First-principles data

According to PET-OMat, harmonic (on a structure that the potential relaxed and DFT didn't), tantalum monohydride (TaH) (No. 36) (element: H) has a ratio of the lowest phonon gap's upper edge to its lower (1 if there is no gap) by a learned potential of 5.38, a zero-point energy by a learned potential of 131.8 meV per atom, a vibrational entropy at 298 K by a learned potential of 40.4 J/(mol K), a harmonic heat capacity at 298 K by a learned potential of 26.2 J/(mol K), a mean frequency of H's vibrations by a learned potential of 1291 cm⁻¹ and a root-mean-square displacement of H along one axis at 298 K by a learned potential of 0.129 Å.

At the a learned potential, harmonic, on a structure that the potential relaxed and DFT didn't level, TiFe6Si (No. 123) shows a ratio of the lowest phonon gap's upper edge to its lower (1 if there is no gap) by a learned potential of 1, a zero-point energy by a learned potential of 42.3 meV per atom and a vibrational entropy at 298 K by a learned potential of 201.6 J/(mol K).

According to PET-MAD, harmonic (on a structure that the potential relaxed and DFT didn't), MgCuSn (No. 129) has a ratio of the lowest phonon gap's upper edge to its lower (1 if there is no gap) by a learned potential of 1.13, a zero-point energy by a learned potential of 26.6 meV per atom, a vibrational entropy at 298 K by a learned potential of 114.6 J/(mol K) and a harmonic heat capacity at 298 K by a learned potential of 71.4 J/(mol K).

At the a learned potential, harmonic, on a structure that the potential relaxed and DFT didn't level, K4Cu3Sn20 (No. 146) (element: K) shows a ratio of the lowest phonon gap's upper edge to its lower (1 if there is no gap) by a learned potential of 1.05, a zero-point energy by a learned potential of 19.6 meV per atom, a vibrational entropy at 298 K by a learned potential of 1261 J/(mol K), a mean frequency of K's vibrations by a learned potential of 72 cm⁻¹ and a root-mean-square displacement of K along one axis at 298 K by a learned potential of 0.235 Å.